HSE06+SOC run on GeP2Se6 (R3), electrons finished: Seebeck coefficient at 600 K (doping 1e+18 per cm³) = -414 μV/K, Seebeck coefficient at 600 K (doping 1e+19 per cm³) = -228 μV/K, Seebeck coefficient at 600 K (doping 1e+20 per cm³) = -121 μV/K, Seebeck coefficient at 600 K (doping 1e+21 per cm³) = -86 μV/K
r²SCAN+D3(BJ) run on orthorhombic C2N2S2Se (Pnma, #62), 1 GPa finished: longest distance from N to its first shell of neighbours = 1.163 Å, change in volume = -6.165 %
r²SCAN run on tetragonal CoBe2Si (I-4m2, #119) finished: density = 4.71 g/cm³, energy above competing phases = 20 meV/atom, cohesive energy = 4.49 eV/atom, states at Fermi level = 0.27 per eV per atom
G0W0+BSE run on rhombohedral MgO (R-3m, #166) finished: binding energy of the lowest direct exciton = 0.803 eV, energy of the lowest bright exciton = 6.175 eV, refractive index at 589 nm with excitons = 1.690 [lab value: MgO (periclase, Fm-3m): refractive index = 1.74 (visible light); MgO (rocksalt, Fm-3m): exciton binding energy = 140 meV]
r²SCAN run on rhombohedral K2Hf3OF12 (R-3m, #166), calculated at 600 K finished: cubic forces at classical thermal displacements percent of harmonic = 22, four phonon percent of heat carrying phonons scattering = 14, tunnelling percent of conductivity = 52
r²SCAN run on trigonal TiVGaN (P-3m1, #164) finished: plasma frequency = 3.47 eV, rms Fermi velocity = 3.60 ×10⁵ m/s, resistivity times mean free path = 15.6 ×10⁻¹⁶ Ω m², lowest plasma frequency = 1.92 eV, highest plasma frequency = 4.03 eV, resistivity times mean free path along best axis = 12.1 ×10⁻¹⁶ Ω m²
r²SCAN run on trigonal Nd2O2(CN2) (P-3m1, #164), calculated at 300 K finished: lattice thermal conductivity = 9.1 W/(m K), isotopically pure lattice thermal conductivity = 9.3 W/(m K), lattice thermal conductivity in 100 nm grains = 6.4 W/(m K), lattice thermal diffusivity = 4.7 mm²/s, isochoric heat capacity = 1.96 MJ/(m³ K), heat capacity weighted anharmonic linewidth percent of frequency = 2.6
PET-OMat-S (machine-learned potential) run on cubic NiAl2 (Fm-3m, #225), constrained to the NiSi2 lattice finished: shear modulus (Hill average) = 38.18 GPa, Young's modulus (Hill average) = 107.7 GPa, elastic constant C11 = 256.2 GPa, elastic constant C12 = 173.0 GPa, elastic constant C44 = 36.04 GPa, Poisson's ratio (Hill average) = 0.411
r²SCAN+rVV10 run on P4/nmm LiOH(001) on P4/nmm WO3(001) finished: work of separation = 0.157 J/m², shortest distance across = 2.02 Å, interface dipole = -1.64 eV
r²SCAN+rVV10 run on triclinic C10H8N2O7P2Sn3 (P-1, #2), 119Sn Mössbauer spectrum finished: mean isomer shift against CaSnO3 or SnO2 = 2.95 mm/s
r²SCAN+rVV10 run on rhombohedral Ni3Se2(10-11) on a fcc Cu(110) substrate, lattice match 3 finished: work of separation = 1.92 J/m², shortest distance across = 2.33 Å, contact potential = 0.146 eV
r²SCAN+SOC run on tetragonal Pt2FeAl (P4/mmm, #123) finished: magnetic anisotropy constant = -7.84 MJ/m³, magnetic anisotropy energy = -2.8 meV per magnetic atom
r²SCAN run on tetragonal Sr4GeSe2 (I-42d, #122) finished: bulk modulus = 24 GPa
r²SCAN+rVV10 run on orthorhombic RbGdAgTe3 (Cmcm, #63) finished: mean Bader charge (Rb) = 0.79 e, mean Bader charge (Ag) = 0.00 e, mean Bader charge (Gd) = 1.72 e, mean Bader charge (Te) = -0.84 e
GGA-PBEsol run on TiVO4 (Imm2), (010) surface, 5.6 Å film finished: magnetic moment = 0.14 μB/atom
r²SCAN+rVV10 run on orthorhombic C6H6AgClO4 (Cmcm, #63) finished: hole mass (along c) = 0.86 m_e, hole mass (along a) = 16 m_e, hole mass (along b) = 29 m_e
r²SCAN+rVV10 run on rhombohedral Cs3Ho2Br9 (R-3c, #167) (remark: 4f levels left out) finished: gap slope with pressure = -116 meV/GPa, theoretical gap slope with log volume = 1.90 eV, theoretical least direct gap slope with log volume = 1.90 eV, hydrostatic bulk modulus = 16.3 GPa
GGA-PBEsol run on triclinic Hg2SiSeS3 (P1, #1) (remark: doubtful) finished: hole mass (harmonic mean over directions) = 0.564 m_e
r²SCAN run on gamma-Li3PS4, calculated at 300 K finished: frequency below which heat is carried (50%) = 48 cm-1, frequency below which heat is carried (90%) = 124 cm-1
r²SCAN run on Y4Fe3B6 (C2/m), (001) surface, ending in Fe over 2 Y finished: work function = 3.42 eV
r²SCAN+rVV10 run on LaSAt (R-3m) finished: volume = 36.3 Å³/atom
r²SCAN+D3(BJ) run on tetragonal Ti4SnGeAs2Te4 (I-42m, #121), 6 GPa finished: lowest optical phonon at the zone centre (negative if imaginary) = 74.04 cm⁻¹
HISS+SOC run on monoclinic Zr3C2 (C2/m, #12) finished: theoretical band gap = 0.00 eV
r²SCAN+rVV10 shifted to the HSE06 gap run on C10H10Cl6N2O2U (P-1) finished: onset of direct absorption at 1 per μm = 4.62 eV, theoretical onset above band gap = 0.26 eV, onset of direct absorption at 10 per μm = 4.78 eV, direct absorption at 589 nm = 0.00 per μm, efficiency of an ideal solar cell 0.5 μm thick by direct absorption = 0.0 %